DFT results

Zn2ScSbO6 (R3, no. 146) / r²SCAN / gap slope with pressure 34.6 meV/GPa / theoretical gap slope with log volume -6.48 eV / theoretical least direct gap slope with log volume -6.46 eV / hydrostatic bulk modulus 187 GPa